Calculated properties

With r2SCAN with the gap of HSE06, with independent particles, we obtain for Sr3In4Ga2As6 (P2/m) an extinction coefficient κ of the film at a wavelength of 365 nm of 2.13 and a refractive index n of the film at 365 nm of 3.93. With r2SCAN, with independent particles, we obtain for orthorhombic Nd3 P1 S2 (#71) an extinction coefficient κ of the film at a wavelength of 365 nm of 0.86 and a refractive index n of the film at 365 nm of 2.52. With r2SCAN, with independent particles, we obtain for orthorhombic iridium silicide IrSi₂ (#64) an extinction coefficient κ of the film at a wavelength of 365 nm of 2.09 and a refractive index n of the film at 365 nm of 3.24.